DFT results

[r²SCAN] rhombohedral Co8MgY3 (space group R3m): average atomic basin volume of yttrium from Bader analysis = 14.5 Å3, average atomic basin volume of magnesium from Bader analysis = 6.0 Å3, average atomic basin volume of cobalt from Bader analysis = 16.3 Å3
[r²SCAN] tetragonal ordered Mg0.625Zn0.375 (space group I4/mmm): DOS at the Fermi level = 0.31 per eV per atom
[r²SCAN] theta-alumina, (Ga(Al)–Si(Al)) defect complex: minimum energy found with respect to the nearest pair for charge +1 and defect–defect distance 4.17 Å = 0.03 eV
[HSE] (10-10) trigonal Rb3Sb2Br9 surface (space group P-3m1), RbBr-terminated, with 2 Br beneath, from the bulk band edges: conduction band minimum below the vacuum level = 3.29 eV
[r²SCAN] monoclinic Au8Ag2Cu (space group C2/m): reflectance at 450 nm = 45 %, reflectance at 550 nm = 64 %, reflectance at 633 nm = 86 %, reflectance at 650 nm = 88 %
[GGA-PBEsol] tetragonal Al4Ni3Fe (space group P4/mmm) (remark: without LO-TO splitting): highest optical phonon frequency at Γ = 371 1/cm
[r²SCAN] FeNiRh (space group Imm2): main component Vzz of the EFG tensor at Fe = 1.33 ×10²¹ V/m², Fe quadrupolar asymmetry parameter ηQ = 0.12, main component Vzz of the EFG tensor at Ni = -5.68 ×10²¹ V/m², Ni quadrupolar asymmetry parameter ηQ = 0.68, magnitude of CQ(Ni) = 22.3 MHz, maximum nickel nuclear quadrupole resonance (NQR) frequency = 12.0 MHz
[HSE] orthorhombic Sc4CS3 (space group Cmmm): calculated band gap Eg = 0.00 eV